the bands' velocities (r2SCAN, with PBEsol's spin-orbit correction) gives Ta6GaAl3 in Amm2, #38 (spin-orbit: if heavy) a plasma energy in r2SCAN, with any correction for spin-orbit coupling of 3.55 eV.

r2SCAN+rVV10 and r2SCAN gives BaSrAuP in F-43m (remark: signs depend on the cell's orientation) a piezoelectric strain coefficient (d14) of -9.3 pC/N.

SCAN0 predicts that Cd2HgSSe2 in Cmc21 has a theoretical smallest direct gap of 1.986 eV.

DFT-r2SCAN gives La2Rh3AgGe4 in P-4m2 a states at the Fermi level per eV per atom of its element (La 5d) of 0.77, a states at the Fermi level per eV per atom of its element (La 4f) of 0.083, a states at the Fermi level per eV per atom of its element (Rh 4d) of 0.67, a states at the Fermi level per eV per atom of its element (Ag 4d) of 0.11, a states at the Fermi level per eV per atom of its element (Ge 4s) of 0.035 and a states at the Fermi level per eV per atom of its element (Ge 4p) of 0.49.

TM predicts that Ti4FeAu3 in P4/mmm has a density of states within about 0.2 eV of the Fermi level of 1.116 states/eV per atom.

DFT-r2SCAN gives CuSnF6 in P-1, #2 an elastic constant (C44) of 32.8 GPa, an elastic constant (C55) of 33.3 GPa, an elastic constant (C66) of 24.8 GPa, an elastic constant (C14) of 17.2 GPa, an elastic constant (C15) of 2.2 GPa and an elastic constant (C16) of 5.6 GPa.

r2SCAN+rVV10 predicts that Rb3GaS3 in C2/m, #12 has a field gradient Vzz (Ga) of 6.33 ×10²¹ V/m², a field gradient's asymmetry (Ga) of 0.61, a quadrupole coupling size (Ga) of 26.2 MHz and a highest NQR line (Ga) of 13.9 MHz.

r2SCAN+rVV10 predicts that InSnGaOx glass (In:Sn:Ga = 69:16:15) (remark: a learned potential made the glass) has a density of 6.674 g/cm³, a Young's modulus of 116 GPa, a mean coordination of the cations of 5.59, a mean bond length of 2.117 Å and a formation energy of -1.81 eV/atom.

DFT-r2SCAN gives Ag3Au2In in C2/c, #15 a volume of 18.2 Å³/atom.

PET-OMAD-S (machine-learned potential) predicts that YAgS2 in C2, #5 has a lowest optical phonon at the zone centre (negative if imaginary) of 58.24 cm⁻¹.

r2SCAN+U gives Sr3NiOs2O9 in P-3m1, #164 a hole mass (in the ab plane) of 1.8 m_e.

r2SCAN+U+rVV10 gives RbPbCo2Cl8 in R-3, #148 a magnetisation of 0.24 T and a spin polarisation at Fermi level of 18 %.

r2SCAN+rVV10 gives Sc2Te3 in C2/c a gap slope with pressure of -90.7 meV/GPa, a theoretical gap slope with log volume of 3.96 eV, a theoretical least direct gap slope with log volume of 2.54 eV and a hydrostatic bulk modulus of 43.7 GPa.

DFT-r2SCAN gives Y6P5S in C2/m, #12 an absorption of a small sphere in water (400 to 700 nm) of 10 μm²/μm³ and an absorption of a small sphere in water (700 to 1350 nm) of 8.2 μm²/μm³.

DFT-HSE06 gives N_Te in Sc3GaTe6 in Cmc2_1, #36 (8b (0.16, 0.04, 0.3)) a transition level above valence band (+1/-1) of 0.33 eV and a transition level below conduction band (+1/-1) of 0.72 eV.

DFT-r2SCAN gives Zn2NBr in Pna2_1, #33 (remark: signs depend on the cell's orientation) a second-harmonic coefficient (d33) of -3.58 pm/V, a second-harmonic coefficient (d32) of 1.80 pm/V and a second-harmonic coefficient (d31) of 1.23 pm/V.

DFT (LDA) predicts that HgSc2Se2Te2 in C2, #5 (biaxially strained by +3% in the (001) plane) has a theoretical band gap of 0.97 eV.

DFT-r2SCAN gives interstitial iron (Fe_i) diffusion in disilicon dinitride oxide (Si2N2O) (orthorhombic, q = +2, unpaired electrons: 4) (remark: this method missed its lab check) a migration barrier (along [0 0 1]) of 0.64 eV.

DFT-r2SCAN predicts that Co21B6Sb2 in Fm-3m, #225 has a plasma frequency of 2.62 eV, a rms Fermi velocity of 1.70 ×10⁵ m/s, a resistivity times mean free path of 14.9 ×10⁻¹⁶ Ω m² and a spin polarisation of current of 55 %.

r2SCAN+U predicts that Ni2HfSnO6 in R3, #146 has an isochoric specific heat at 298 K of 0.377 J/(g K).

r2SCAN + SOC predicts that ScNi7 in Fm-3m, #225 has a spin magnetisation of 0.45 T.

DFT-r2SCAN predicts that Mo2OsB2 in Pnnm, #58 has a reflectance (450 nm) of 55 %, a reflectance (550 nm) of 59 %, a reflectance (633 nm) of 62 % and a reflectance (650 nm) of 62 %.

HSE12s gives Ti2Ru7 in Fmmm (+1.5% uniaxial strain along [001]) a theoretical band gap of 0.00 eV.

DFT-HSE06 predicts that TiCu3Ga4 in P4/mmm, #123 has a theoretical band gap of 0.00 eV.